formula & symmetry & case & theory & remark & result \\
\hline
Mg$_3$MnN$_8$Ta$_3$ & R-3m, No. 166 & - & DFT (r2SCAN) & - & quadrupole coupling size (Mn) 23.9 MHz; highest NQR line (Mn) 7.16 MHz; field gradient Vzz (Ta) -9.64 ×10²¹ V/m²; field gradient's asymmetry (Ta) 0.66; quadrupole coupling size (Ta) 739 MHz; highest NQR line (Ta) 151 MHz \\
OV (010) surface & Pmmn, No. 59 & - & the study of adsorption in HSE06 (starting from r2SCAN's structures) & - & adsorption energy of OH by HSE06 -1.00 eV \\
C$_{24}$H$_{10}$Cr$_2$F$_4$O$_{10}$P$_2$ & P-1, No. 2 & - & r2SCAN+rVV10 & - & hole mass (at 15° from [1−10]) 12 m_e; hole mass (at 10° from [110]) 37 m_e \\
Fe6GeSi & P4/mmm & - & DFT (r2SCAN) & - & formation energy -0.11 eV per atom \\
CuInPdY & F-43m, No. 216 & lattice parameters set to YPtPdIn values & DFT-PBEsol & - & resistivity at 300 K 41.9 μΩ cm \\
GaOY$_3$ & Pm-3m, No. 221 & - & DFT (r2SCAN) & - & bulk modulus 91 GPa \\
AgCaITe & R-3m, No. 166 & - & vdW-DF3-opt1 & - & volume 31.6 Å³ per atom \\
Cs$_3$NpPb$_2$Te$_6$ & C2/m, No. 12 & - & r2SCAN+rVV10 & - & energy above hull 60 meV/atom; cohesive energy 3.32 eV/atom; density 6.11 g/cm³ \\
Ti3Ru4Ga & Pmmm & - & DFT (r2SCAN) & - & states at the Fermi level 0.32 per eV per atom \\
O$_5$SiSr$_3$ & I4/mcm, No. 140 & - & r2SCAN, without spin-orbit coupling, over all directions & - & mean electron effective mass 0.47 electron masses \\
Cr$_2$RhTe$_4$ & Fdd2, No. 43 & - & DFT (r2SCAN) & - & states at Fermi level with spin-orbit coupling 0.36 per eV per atom \\
Nb$_5$Te$_4$ & I4/m, No. 87 & dilute limit of Zr doping & DFT (r2SCAN) & it replaces Nb; with a chemical potential of 0.0 eV for the replaced atom & heat of solution from its element -1.11 eV \\
AgBa$_2$Ca$_6$Zn$_3$ & I4mm, No. 107 & - & HISS & - & calculated band gap 0.00 eV \\
K$_5$Pb$_2$S$_5$ & C2/m, No. 12 & - & r2SCAN+rVV10 & - & mean Bader charge (K) 0.81 e; mean Bader charge (Pb) 0.90 e; mean Bader charge (S) -1.17 e \\
InPt$_7$ & Fm-3m, No. 225 & - & DFT (r2SCAN) & - & states at Fermi level with spin-orbit coupling 1.08 per eV per atom \\
NNb$_4$P$_3$ & R3m, No. 160 & - & r2SCAN+rVV10 & - & density 6.83 g/cm³; energy above competing phases 136 meV/atom; cohesive energy 6.38 eV/atom; states at Fermi level 0.50 per eV per atom \\